DFT results

When FeNb4Si [#97] is calculated with DFT-r2SCAN, the magnetic moment per formula unit is 0.00 μB.
When F6H3N [#148] is calculated with r2SCAN+D4, the net magnetic moment is 0.00 μB/formula unit.